{"formula": "KNaTlF5", "sg": "C2/c", "xc": "r2SCAN", "mh* along a [mₑ]": 3.9, "hole effective mass along the b axis [mₑ]": 7.8}
{"formula": "Yb3AgO6", "sg": "P-1", "xc": "r2SCAN", "effective hole mass at 10 degrees from the direction perpendicular to the a–c plane [mₑ]": 3.5, "mh at 2° to [100] [mₑ]": 4.4, "hole effective mass mh* at 10° from the (001) normal [mₑ]": 34}
{"formula": "MgMnO2 (magnesium manganese oxide)", "sg": "Pmmn", "xc": "r2SCAN+U", "mh* along a [mₑ]": 2.1, "hole effective mass along the b axis [mₑ]": 2.4, "effective mass of holes in the c direction [mₑ]": 3.1}
{"formula": "Na2YInBr6 (sodium yttrium indium bromide)", "sg": "R3", "xc": "r2SCAN+rVV10", "effective hole mass parallel to the ab plane [mₑ]": 3.2, "effective mass of holes in the c direction [mₑ]": 4.5}
{"formula": "Au2Rb2SeS", "sg": "Amm2", "xc": "r2SCAN+rVV10", "mh* along a [mₑ]": 0.56, "hole effective mass along the b axis [mₑ]": 1.1, "effective mass of holes in the c direction [mₑ]": 3.2}
{"formula": "TlMnCrCl6 (thallium manganese chromium chloride)", "sg": "P312", "xc": "r2SCAN+U+rVV10", "effective hole mass parallel to the ab plane [mₑ]": 1.8, "effective mass of holes in the c direction [mₑ]": 1.4}
{"formula": "KMn3AlO8", "sg": "Cm", "xc": "r2SCAN+U", "hole effective mass along the b axis [mₑ]": 10, "effective mass of holes along c* [mₑ]": 15}
{"formula": "Cs3PdS2 (cesium palladium sulfide)", "sg": "R-3c", "xc": "r2SCAN+rVV10", "effective hole mass parallel to the ab plane [mₑ]": 8.5, "effective mass of holes in the c direction [mₑ]": 13}
{"formula": "AlPo", "sg": "P63/mmc", "xc": "r2SCAN+rVV10", "effective hole mass parallel to the ab plane [mₑ]": 1.1, "effective mass of holes in the c direction [mₑ]": 0.11}
{"formula": "PdLaSbO6", "sg": "P312", "xc": "r2SCAN", "effective hole mass parallel to the ab plane [mₑ]": 6.4, "effective mass of holes in the c direction [mₑ]": 2.7}
{"formula": "KAlS2 (potassium aluminum sulfide)", "sg": "C2/c", "xc": "r2SCAN+rVV10", "hole mass 9° off [10−1] [mₑ]": 1.0, "hole mass 9° off [101] [mₑ]": 2.1, "hole effective mass along the b axis [mₑ]": 9.7}
{"formula": "CeS3 (cerium sulfide)", "sg": "Cmcm", "xc": "r2SCAN+rVV10", "mh* along a [mₑ]": 1.5, "effective mass of holes in the c direction [mₑ]": 2.5, "hole effective mass along the b axis [mₑ]": 38}
{"formula": "K5H3F2", "sg": "C2/m", "xc": "r2SCAN", "mh at 11° to [100] [mₑ]": 2.0, "hole effective mass along the b axis [mₑ]": 2.3, "hole effective mass mh* at 11° from the (001) normal [mₑ]": 4.6}
{"formula": "KLaPo2", "sg": "R-3m", "xc": "r2SCAN+rVV10", "effective hole mass parallel to the ab plane [mₑ]": 0.51, "effective mass of holes in the c direction [mₑ]": 2.0}
{"formula": "BiCdO2Br", "sg": "P21/m", "xc": "r2SCAN+rVV10", "hole effective mass along the b axis [mₑ]": 1.4, "hole mass 2° off [10−1] [mₑ]": 1.4, "hole mass 12° off [101] [mₑ]": 4.2}
{"formula": "AgSeF5", "sg": "Pnma", "xc": "r2SCAN+rVV10", "effective mass of holes in the c direction [mₑ]": 6.2, "hole effective mass along the b axis [mₑ]": 24}
{"formula": "Rb2K2V2O7 (rubidium potassium vanadium oxide)", "sg": "C2/m", "xc": "r2SCAN", "mh* along a [mₑ]": 4.8, "hole effective mass along the b axis [mₑ]": 7.8, "effective mass of holes along c* [mₑ]": 21}
{"formula": "KCrHfS4 (potassium chromium hafnium sulfide)", "sg": "Pm", "xc": "r2SCAN", "mh* along a [mₑ]": 0.39, "hole effective mass along the b axis [mₑ]": 1.1}
{"formula": "Rb3NaMn2Br8 (rubidium sodium manganese bromide)", "sg": "P-3m1", "xc": "r2SCAN+U+rVV10", "effective hole mass parallel to the ab plane [mₑ]": 1.6}
{"formula": "In2Se2S", "sg": "C2/m", "xc": "r2SCAN+rVV10", "valence-band hole effective mass at an angle of 13° to the reciprocal axis a* [mₑ]": 0.45, "hole effective mass along the b axis [mₑ]": 1.1, "effective mass of holes at 13° to the c-axis [mₑ]": 2.0}
{"formula": "TlPb2BrF4", "sg": "P4/mmm", "xc": "r2SCAN", "effective hole mass parallel to the ab plane [mₑ]": 2.0, "effective mass of holes in the c direction [mₑ]": 4.3}
{"formula": "CuTcO4 (copper technetium oxide)", "sg": "Cmcm", "xc": "r2SCAN", "effective mass of holes in the c direction [mₑ]": 0.92, "mh* along a [mₑ]": 1.9, "hole effective mass along the b axis [mₑ]": 7.2}
{"formula": "RbLiUCl5 (rubidium lithium uranium chloride)", "sg": "C2/c", "xc": "r2SCAN+U", "effective mass of holes in the c direction [mₑ]": 8.5}
{"formula": "Y2K2TeS6", "sg": "C2/m", "xc": "r2SCAN+rVV10", "hole effective mass along the b axis [mₑ]": 1.1, "mh at 3° to [100] [mₑ]": 1.3, "hole effective mass mh* at 3° from the (001) normal [mₑ]": 14}
{"formula": "Rb3ScV2O8 (rubidium scandium vanadium oxide)", "sg": "P-3m1", "xc": "r2SCAN", "effective hole mass parallel to the ab plane [mₑ]": 3.5, "effective mass of holes in the c direction [mₑ]": 3.3}
{"formula": "K6NiSi2O8", "sg": "P-1", "xc": "r2SCAN+U", "hole mass 5° off [1−1−1] [mₑ]": 30}
{"formula": "MnSb4O6Cl2", "sg": "P212121", "xc": "r2SCAN+U", "mh* along a [mₑ]": 11, "hole effective mass along the b axis [mₑ]": 15}
{"formula": "Rb2PbSeS", "sg": "P21/m", "xc": "r2SCAN+rVV10", "hole effective mass along the b axis [mₑ]": 0.46, "mh at 18° to [100] [mₑ]": 2.8, "hole effective mass mh* at 18° from the (001) normal [mₑ]": 4.2}
{"formula": "Sr6ScCrB6O18", "sg": "R-3", "xc": "r2SCAN+U", "effective hole mass parallel to the ab plane [mₑ]": 22, "effective mass of holes in the c direction [mₑ]": 28}
{"formula": "cadmium phosphorus triselenide (Cd2P2Se6)", "sg": "R-3", "xc": "r2SCAN+rVV10", "effective hole mass parallel to the ab plane [mₑ]": 0.62}
{"formula": "NaLiBeF4 (sodium lithium beryllium fluoride)", "sg": "Pnma", "xc": "r2SCAN", "effective mass of holes in the c direction [mₑ]": 8.3, "hole effective mass along the b axis [mₑ]": 14, "mh* along a [mₑ]": 27}
{"formula": "KYGe2Br8", "sg": "P-1", "xc": "r2SCAN+rVV10", "hole mass 18° off [1−10] [mₑ]": 0.80, "hole mass 13° off [11−1] [mₑ]": 2.5, "hole mass 23° off [101] [mₑ]": 6.0}